* intermetallic TiRhPdAl in I-4m2: r²SCAN G-modulus 71.8 GPa, E 192 GPa, Poisson's ratio 0.34, crystallographic density D_x 8.18 g/cm³, B 194 GPa, universal anisotropy index A^U 1.3
* MgSn(SO4)3 in R3c: r²SCAN electron band mass 0.53 m_0
* tin oxide (SnO2) in P42/mnm, diffusion of interstitial He, rutile, neutral charge state: r²SCAN migration barrier along [0 0 1] 0.12 eV, upper bound for the barrier height of long-range 3-D migration 1.40 eV
* palladium copper antimonide (Pd6Cu5Sb) in Cmmm: r²SCAN product of resistivity and electron mean free path along the least favourable axis 19.5 ×10⁻¹⁶ Ω m²